Computed values

Task: estimate the DFT (r2SCAN) result for MgRhCu2 (P4/mmm).
Answer: G 52.1 GPa, modulus of elasticity in tension 139 GPa, Poisson's ratio 0.33, ρ$_{calc}$ 7.98 g/cm^3, modulus of hydrostatic compression 140 GPa and universal anisotropy index A^U 2.5

Task: estimate the r²SCAN+rVV10 result for C$_{8}$H$_{8}$Cl$_{2}$O$_{6}$ (P2$_{1}$/c, #14).
Answer: EFG tensor eigenvalue V$_{zz}$ for Cl 36.4 ×10²¹ V/m², electric field gradient asymmetry η at the chlorine nucleus 0.18, magnitude of the Cl quadrupole coupling constant 71.9 MHz and highest pure quadrupole resonance frequency of chlorine 36.1 MHz

Task: estimate the r²SCAN+U result for PbUF6 (Cmme).
Answer: average net Bader charge per Pb atom 1.67 e, average net Bader charge per U atom 2.91 e and average net Bader charge per F atom -0.76 e

Task: estimate the r²SCAN+D3(BJ) result for ZrTe$_{2}$S$_{6}$ (C2/m, #12) (remark: without LO-TO splitting).
Answer: ω$_{max}$(Γ) 314 cm^-1

Q: What does PBEsol+SOC give for Ta$_{2}$ZrC(100) (Cmmm, #65) (4.8 Å film)?
A: The calculated band-gap energy is 0.00 eV.

Q: What does hybrid DFT (HSE06) give for KCuGaF6 (C2)?
A: The net magnetic moment μ is 0.11 Bohr magnetons per atom.

Task: estimate the DFT (r2SCAN) result for Y2NiRh (Amm2).
Answer: incompressibility 91 GPa

Task: estimate the vdW-DF-cx result for AlTlF$_{6}$ (R$\bar{3}$, #148).
Answer: orientationally averaged effective hole mass (harmonic average) 3.140 m_0, Voigt–Reuss–Hill shear modulus 29.05 GPa, Young's modulus (Voigt–Reuss–Hill average) 72.41 GPa, elastic stiffness constant C$_{11}$ 83.22 GPa and elastic stiffness constant C$_{12}$ 15.26 GPa

Task: estimate the DFT-LDA result for a neutral C interstitial in Cu6BiO8 (Fm-3m) (30-atom cell, from the pure elements) (remark: doubtful: it includes the strain energy of another functional's geometry).
Answer: ΔE$_{f}$ 1.21 eV

Task: estimate the TASK result for rocksaline MoMgN$_{2}$.
Answer: calculated TASK band gap indirectness (E$_{dir}$ − E$_{g}$) 0.98 eV

Task: estimate the r²SCAN+rVV10 with HSE06 band edges result for the AlAs(110) (F$\bar{4}$3m)/AgIn$_{5}$Se$_{8}$(001) (P$\bar{4}$2m) interface.
Answer: ΔE$_{v}$ (film relative to the substrate) -0.25 eV and ΔE$_{c}$ (film relative to the substrate) 0.54 eV

Task: estimate the rVV10 result for Al$_{2}$TeSe$_{4}$ (C2/m, #12) (remark: without LO-TO splitting).
Answer: ω$_{max}$(Γ) 417 cm^-1

Task: estimate the DFT (r2SCAN) result for ScCaF$_{5}$ (C2/c, #15).
Answer: EFG tensor eigenvalue V$_{zz}$ for Ca -3.26 ×10²¹ V/m², electric field gradient asymmetry η at the calcium nucleus 0.29, magnitude of the Ca quadrupole coupling constant 3.22 MHz, highest pure quadrupole resonance frequency of calcium 0.684 MHz, EFG tensor eigenvalue V$_{zz}$ for Sc 4.37 ×10²¹ V/m² and electric field gradient asymmetry η at the scandium nucleus 0.69

Task: estimate the r²SCAN+rVV10 result for amorphous Hf74Y15Si11 oxide (remark: a learned potential made the glass; this method failed its lab check; its conductivities tend to be low).
Answer: harmonic Allen-Feldman heat conductivity at 300 K 0.790 W/m·K and thermal diffusivity at 300 K 0.323 mm²/s

Task: estimate the DFT (r2SCAN) result for PbSO$_{3}$ (Pnma, #62).
Answer: shortest S–O bond length 1.52 Å and shortest Pb–O bond length 2.55 Å

Q: What does HISS+SOC give for CdInSbS (Cm)?
A: The calculated band-gap energy is 0.36 eV.

Q: What does DFT (r2SCAN) give for calciotantite (Ta$_{4}$CaO$_{11}$) (at 300 K)?
A: The 100 × F$_{cubic}$/F$_{harmonic}$ at classical thermal displacements is 12, the percentage share of four-phonon interactions in the scattering of heat-conducting phonons is 17 and the off-diagonal contribution to lattice thermal conductivity in percent is 26.

Q: What does r²SCAN+rVV10 give for SnY$_{6}$Ge$_{2}$Se$_{3}$ (C2/m, #12)?
A: The N(E$_{F}$) is 0.17 per eV per atom.

Task: estimate the r²SCAN+rVV10 result for BeRbCsCl$_{4}$ (P2$_{1}$/m, #11).
Answer: cell volume per atom 28.5 Å^3/atom

Task: estimate the DFT (r2SCAN) result for Ga$_{2}$PtSc$_{8}$ (C2/m, #12).
Answer: N(E$_{F}$) 0.84 per eV per atom

Task: estimate the DFT (r2SCAN) result for EuSr$_{2}$SbO$_{6}$ (P2$_{1}$/c, #14).
Answer: EFG tensor eigenvalue V$_{zz}$ for Sr -4.92 ×10²¹ V/m², electric field gradient asymmetry η at the strontium nucleus 0.15, magnitude of the Sr quadrupole coupling constant 36.3 MHz, highest pure quadrupole resonance frequency of strontium 6.04 MHz, EFG tensor eigenvalue V$_{zz}$ for Sb 1.13 ×10²¹ V/m² and electric field gradient asymmetry η at the antimony nucleus 0.98

Task: estimate the DFT (r2SCAN) result for CuB3SeS3 (C2/m).
Answer: calculated band-gap energy 0.69 eV

Task: estimate the DFT (r2SCAN) result for IrRhTi$_{2}$ (Cmcm, #63).
Answer: L* value 77, redness (a*) 2, b* -2 and metric chroma C*$_{ab}$ 3

Q: What does DFT (r2SCAN) give for the 2p core orbital of titanium in Ti$_{3}$Se$_{4}$ (C2/m, #12) (reference: titanium, in space group 194)?
A: The electron binding energy with the Fermi level taken as zero is 453.41 eV, the core-level shift (CLS) is -0.39 eV, the initial-state CLS is 0.72 eV and the core-hole screening contribution to the binding energy shift is -1.11 eV.